Computed values

We ran r2SCAN on Sc2V5Co6Sn2Sb5 (I-4m2) and found that its energy of formation is -0.34 eV per atom.
When WCo5Ga4 (P4/mmm) is calculated with r2SCAN, the net moment is 0.01 μB per atom.
When ordered AlSb0.75As0.25 (P-43m) (T/K = 600) is calculated with r2SCAN+rVV10, the cubic forces at classical thermal displacements percent of harmonic is 23, the four phonon percent of heat carrying phonons scattering is 28 and the tunnelling percent of conductivity is 1.
When Mn2AlGe (I4mm) is calculated with HSE06, the lowest optical phonon at the zone centre (negative if imaginary) is 118.9 cm⁻¹.
When ScPSe (I4/mmm) is calculated with PET-OMat-S (machine-learned potential), the volume is 18.3 Å³ per atom.
When Ba3ThS7 (Imm2) is calculated with r2SCAN+rVV10, the shear modulus is 24 GPa and the Young's modulus is 62 GPa.
When a (001) slab of Co9Ga8Sn2 (P4/mmm) (slab: large) is calculated with RPBE, the adsorption energy of Cl by RPBE is -0.29 eV.
We ran r2SCAN + spin-orbit coupling on BeIBr (Ima2) and found that its r2SCAN gap with the coupling is 4.79 eV.